crystal  symmetry  case  method  remark  result
LaInWO₆  P-31c  electrons as charge carriers  HSE06 + SOC  -  900 K Seebeck coefficient when doped to 1e+18 carriers per cubic centimeter -661 uV/K; 900 K Seebeck coefficient when doped to 1e+19 carriers per cubic centimeter -463 uV/K; 900 K Seebeck coefficient when doped to 1e+20 carriers per cubic centimeter -272 uV/K; 900 K Seebeck coefficient when doped to 1e+21 carriers per cubic centimeter -113 uV/K
ZnIn₁₂Bi₃  P4/mmm  -  DFT (r2SCAN)  -  ρ × λ (worst axis) 14.7 ×10⁻¹⁶ Ω m²
Sc3Pt4Sn4  Immm  -  DFT (r2SCAN)  -  number of electrons in occupied 3d states per Sc atom 1.8; DOS-weighted average of E − E_F over occupied Sc 3d states -1.96 eV; number of electrons in occupied 5d states per Pt atom 9.1; DOS-weighted average of E − E_F over occupied Pt 5d states -3.70 eV; number of electrons in occupied 5s states per Sn atom 1.4; DOS-weighted average of E − E_F over occupied Sn 5s states -8.29 eV
La₂NiIr₃  R-3m  -  DFT (r2SCAN)  -  rigidity modulus 55.6 GPa; elastic modulus (E) 150 GPa; transverse contraction ratio 0.35; volumetric mass density 13.8 g/cm3; bulk modulus under hydrostatic loading 167 GPa; universal elastic anisotropy index 0.38
CdHgSe2  P3m1  -  Stillinger-Weber (force field)  without LO-TO splitting  ω_max(Γ) 254 cm⁻¹
NaTa₃N₅  Cmcm  -  r2SCAN + SOC  The undoped crystal's own electrons and holes change the coefficient by 10 μV/K or more up to 10²¹ per cm³ at 300 K, up to 10²¹ at 600 K and up to 10²¹ at 900 K, and the second set's often at heavier doping and lower temperature too. Those values hang on the overlap, and on giving electrons and holes the same relaxation time. r2SCAN can close a real gap. HSE06 gives these bands no gap  intrinsic Seebeck coefficient along the a axis at 300 K 15 uV/K; intrinsic Seebeck coefficient along the a axis at 600 K 27 uV/K; intrinsic Seebeck coefficient along the a axis at 900 K 32 uV/K; Seebeck coefficient along b at zero doping and T = 300 K -2 uV/K; Seebeck coefficient along b at zero doping and T = 600 K -3 uV/K; Seebeck coefficient along b at zero doping and T = 900 K -5 uV/K
Cr₃Fe  Pm-3n  -  DFT (r2SCAN)  -  m(Fe) 2.34 Bohr magnetons
Sr2FeScO5  Cmc21  -  r2SCAN+U  -  P_s 43.4 μC/cm2; upper bound on the polarization switching barrier 91.9 meV per atom; polar double-well depth (upper bound) 91.9 meV per atom; ideal polarisation reversal field (upper limit) 42.3 MV/cm; total-energy difference E(nonpolar reference) − E(polar) 91.9 meV per atom
YPd₄As₂  P4₂/mnm  -  DFT (r2SCAN)  -  bulk elastic modulus 144 GPa
LiMnSb  P4/nmm  -  DFT (r2SCAN)  -  CBM effective mass 0.73 mₑ
Ba₄Pd₃  R-3m  -  DFT (r2SCAN)  -  average volume per atom 33.2 Å³ per atom
IrNi₂Si₄  R-3m  -  DFT (PBEsol)  -  E_form -0.51 eV per atom
K2NiF4-type CaNdAlO₄  I4mm  -  hybrid DFT (HSE06)  -  lattice contribution to the thermal conductivity at 300 K, maximum over all directions (Boltzmann transport, HSE06) 7.42 W/m-K
Cs2TlAg3Cl6  P4/mmm  -  r2SCAN+rVV10  -  CBM effective mass 0.47 mₑ
Ba₃Al₂N₄  C2/c  -  DFT (r2SCAN)  -  pressure coefficient of the band gap dE_g/dP 18.5 meV/GPa; theoretical volume deformation potential of the band gap a_V -1.44 eV; theoretical dE_g^dir/d ln V -2.13 eV; bulk modulus under hydrostatic loading 78.1 GPa
La8RhIr3Au3  R-3m  -  DFT (r2SCAN)  -  ω_p 2.21 eV; Fermi-surface rms average of v_F 3.49 ×10⁵ m/s; ρ_0λ product 37.9 ×10⁻¹⁶ Ω m²; lowest Drude plasma frequency 2.15 eV; largest principal value of ω_p 2.34 eV; ρ × λ (best axis) 30.1 ×10⁻¹⁶ Ω m²
wurtzite GaN  P6₃mc  Li–Li defect pair (Li_Ga–Liᵢ)  hybrid DFT (HSE06)  -  M_tot (q = +1) 2 Bohr magnetons; M_tot (q = 0) 1 Bohr magnetons; M_tot (q = -1) 0 Bohr magnetons
BaCu₂Sb₂Se₆  P-1  -  r2SCAN+rVV10  -  EFG V_zz (Ba) 10.4 ×10²¹ V/m²; asymmetry parameter η of the Ba EFG tensor 0.87; magnitude of the Ba quadrupole coupling constant 59.6 MHz; highest zero-field quadrupole resonance frequency of the Ba nuclei 33.4 MHz; EFG V_zz (Cu) 9.94 ×10²¹ V/m²; asymmetry parameter η of the Cu EFG tensor 0.28
Eu₂Mn(BO₃)₂  C2/m  -  r2SCAN+U  -  magnetisation μ_0M 0.81 T
glassy Si₁₈C₅₁H₃₁ (density 1.798 g/cm³)  -  -  r2SCAN+rVV10  a learned potential made the glass  specific heat capacity in the harmonic approximation at 100 K 0.236 J/g·K; specific heat capacity in the harmonic approximation at 150 K 0.411 J/g·K; specific heat capacity in the harmonic approximation at 200 K 0.583 J/g·K; specific heat capacity in the harmonic approximation at 250 K 0.746 J/g·K; specific heat capacity in the harmonic approximation at 300 K 0.896 J/g·K; specific heat capacity in the harmonic approximation at 400 K 1.15 J/g·K
Nb2Pd3Se8  Pbam  F on Se's site, site 4h at 0.07 0.38 0.5  r2SCAN with HSE06 band edges  -  charge-state transition level (+/0) referenced to the VBM 0.67 eV; charge-state transition level (+/0) under the CBM 0.34 eV; charge-state transition level (0/-) referenced to the VBM 0.99 eV; charge-state transition level (0/-) under the CBM 0.01 eV
MgZnAl14  Amm2  -  DFT (r2SCAN)  -  Zn 3d partial density of states at the Fermi level per eV per Zn atom 0.014; Al 3p partial density of states at the Fermi level per eV per Al atom 0.24
Hg₃MoSe₂F₆  P-1  -  r2SCAN+U  -  electron effective mass at 7° from the b axis 0.52 mₑ; effective electron mass along c* 0.65 mₑ; electron effective mass at 7° from the a axis 1.0 mₑ
Zr₂V₃Fe  R-3m  -  r2SCAN + SOC  -  orbital moment per Zr atom (M ∥ c) -0.001 Bohr magnetons; orbital moment per V atom (M ∥ c) -0.012 Bohr magnetons; μ_orb of Zr (spins ∥ a) 0.003 Bohr magnetons